{"compound": "trigonal VMo2Si2C5", "space_group": "No. 156", "method": "SevenNet-l3i5 (machine-learned potential)", "unit cell volume (10 atoms) [Å³]": 115.2, "volume per atom [Å³]": 11.52}
{"compound": "monoclinic La2CrO2Br4", "space_group": "No. 4", "method": "r2SCAN+U", "unit cell volume [Å³]": 442.1, "number of formula units Z": 2}
{"compound": "monoclinic Pd8Zn2Sb", "space_group": "No. 12", "method": "r2SCAN", "unit cell volume (22 atoms) [Å³]": 334.0, "volume per atom [Å³]": 15.18}
{"compound": "rhombohedral Mg4ZnSe5", "space_group": "No. 160", "method": "r2SCAN+rVV10", "unit cell volume (hexagonal axes) [Å³]": 758.7, "number of atoms in the cell": 30}
{"compound": "HfZr3Si4O4", "space_group": "I4mm", "method": "r2SCAN", "unit cell volume [Å³]": 315.2, "number of atoms in the cell": 24}
{"compound": "rhombohedral Mg2Cd2BeTe5", "space_group": "No. 160", "method": "PBEsol", "unit cell volume (hexagonal axes, Z = 3) [Å³]": 942.6, "volume per atom [Å³]": 31.42}
{"compound": "rhombohedral Li2TaPO6", "space_group": "No. 146", "method": "SevenNet-0 (machine-learned potential)", "unit cell volume (hexagonal axes, 30 atoms) [Å³]": 272.5, "volume per atom [Å³]": 9.082}
{"compound": "monoclinic YOF", "space_group": "No. 14", "method": "r2SCAN+D4", "unit cell volume [Å³]": 169.2, "number of atoms in the cell": 12}
{"compound": "rhombohedral In6AlSb7", "space_group": "No. 146", "method": "HSE06", "unit cell volume (hexagonal axes, Z = 3) [Å³]": 1434}
{"compound": "orthorhombic ScIrSn", "space_group": "No. 62", "method": "r2SCAN", "unit cell volume [Å³]": 233.8, "number of atoms in the cell": 12}
{"compound": "rhombohedral Eu2PBr", "space_group": "No. 166", "method": "r2SCAN", "unit cell volume (hexagonal axes, 12 atoms) [Å³]": 349.4}
{"compound": "orthorhombic Na4AgCl3Br2", "space_group": "No. 71", "method": "PET-MAD-S 1.6 (machine-learned potential)", "unit cell volume (Z = 2) [Å³]": 471.2}
{"compound": "trigonal MnTe2", "space_group": "No. 164", "method": "rev-vdW-DF2", "unit cell volume [Å³]": 75.24, "number of atoms in the cell": 3}
{"compound": "orthorhombic Ca2ZrS4", "space_group": "No. 74", "method": "r2SCAN", "unit cell volume [Å³]": 724.4, "number of formula units Z": 4}
{"compound": "Ca2MnRuGe2", "space_group": "P-4m2", "method": "r2SCAN", "unit cell volume (Z = 1) [Å³]": 122.5}
{"compound": "rhombohedral CsRb2YI6", "space_group": "No. 146", "method": "PET-MAD-S 1.6+D3(BJ) (machine-learned potential)", "unit cell volume (hexagonal axes) [Å³]": 1551, "number of atoms in the cell": 30}
{"compound": "tetragonal Sn2GeC", "space_group": "No. 115", "method": "PBEsol", "unit cell volume (4 atoms) [Å³]": 86.31}
{"compound": "tetragonal HfZrSiO6", "space_group": "No. 107", "method": "r2SCAN", "unit cell volume (Z = 2) [Å³]": 178.6}
{"compound": "cubic perovskite AgTaO3", "method": "PW91", "unit cell volume [Å³]": 63.13, "number of formula units Z": 1}
{"compound": "tetragonal Na2MoWIn4F12", "space_group": "No. 139", "method": "PET-OMat-S (machine-learned potential)", "unit cell volume [Å³]": 686.5, "number of formula units Z": 2, "volume per atom [Å³]": 17.16}
{"compound": "antiperovskite Ca3SnO", "method": "r2SCAN", "unit cell volume [Å³]": 111.8, "number of formula units Z": 1}
{"compound": "tetragonal HfPdCuSi2", "space_group": "No. 119", "method": "r2SCAN+rVV10", "unit cell volume [Å³]": 146.7, "number of formula units Z": 2, "volume per atom [Å³]": 14.67}
{"compound": "monoclinic CuAuSn6", "space_group": "No. 12", "method": "r2SCAN", "unit cell volume [Å³]": 848.6, "number of formula units Z": 4}
{"compound": "monoclinic Ga2SeSTe", "space_group": "No. 9", "method": "PBEsol", "unit cell volume [Å³]": 533.0, "number of formula units Z": 4}